crystal, theory, remark, electron barrier [eV], hole barrier [eV], measured
Nb(100) on top of GeAsSe(001), r2SCAN+rVV10 with HSE06 band edges, this method failed a lab check: a barrier's change between two metals on one substrate, 1.16, 1.11, -
monolayer MoSSe (S side down) on Cr(110), r2SCAN+rVV10 with HSE06 band edges, "this method failed a lab check: a barrier's change between two contacts, against spectra", 0.74, 1.207, -
Cd/GaP(110), r2SCAN with HSE06 band edges, this method failed a lab check: a barrier's change between two contacts on one III–V crystal; this method failed a lab check: a barrier's change between two nitrides or other such compounds on Si or Ge, 1.56, 0.67, -
TiC(100) on top of CuPN2(101), r2SCAN+rVV10 with HSE06 band edges, this method failed a lab check: a barrier's change between two metals on one substrate, 2.02, 1.27, -
NiZn/ZnO(10-10), r2SCAN with HSE06 band edges, this method failed its lab check, 0.09, 2.41, -
MoSi2/6H-SiC(000-1), r2SCAN with HSE06 band edges, this method failed its lab check, 1.24, 1.67, "MoSi2 on SiC (6H): Schottky barrier for electrons 1 eV ((000-1) face, n-type, C-face, as-deposited sputtered contact)"
Fe(100) on top of KZnF3(100), r2SCAN+rVV10 with HSE06 band edges, this method failed a lab check: a barrier's change between two metals on one substrate, 1.94, 4.44, -
Pd2Ge on InGaAs2(001), r2SCAN with HSE06 band edges, this method failed a lab check: a barrier's change between two contacts on one III–V crystal; this method failed a lab check: a barrier's change between two nitrides or other such compounds on Si or Ge, -0.0229, 0.542, -
Fm-3m Al(111) on P-31m SrSb2O6(10-11), r2SCAN+rVV10 with HSE06 band edges, this method failed a lab check: a barrier's change between two metals on one substrate, 0.454, 4.40, -
Er on AlP(001), r2SCAN with HSE06 band edges, this method failed a lab check: a barrier's change between two contacts on one III–V crystal; this method failed a lab check: a barrier's change between two nitrides or other such compounds on Si or Ge; 4f levels left out, 0.15, 2.11, -
Yb3Si5/AlN(0001), r2SCAN with HSE06 band edges, this method failed its lab check, 2.22, 3.38, -
Cu3Al(100) on top of BeO(10-10), r2SCAN+rVV10 with HSE06 band edges, this method failed a lab check: a barrier's change between two metals on one substrate, 4.93, 4.66, -